formula; symmetry; method; remark; result
LaTiN2; #59; r2SCAN, harmonic; -; "ratio of the lowest phonon gap's upper edge to its lower (1 if there is no gap) by r2SCAN 1.02; zero-point energy by r2SCAN 58.4 meV per atom; vibrational entropy at 298 K by r2SCAN 86.0 J/(mol K)"
Ti2Al4C5; R-3m; DFT (r2SCAN); -; "energy above hull 74 meV/atom; cohesive energy 6.04 eV/atom; states at Fermi level 0.18 per eV per atom; unenhanced Sommerfeld coefficient 4.6 mJ/(mol K²); density 3.64 g/cm³"
HfO2-La2O3-ZrO2 glass (molar ratio 72.2:18.3:9.5); -; r2SCAN+rVV10; a learned potential made the glass; "vibrational entropy at 300 K 2.67 k_B per atom; zero-point energy 62.0 meV/atom"
HfMnRhPt; #119; DFT (r2SCAN); -; "energy above hull 52 meV/atom; cohesive energy 6.03 eV/atom; states at Fermi level 0.44 per eV per atom; unenhanced Sommerfeld coefficient 4.16 mJ/(mol K²); density 13.64 g/cm³; formation energy with spin-orbit coupling -0.852 eV/atom"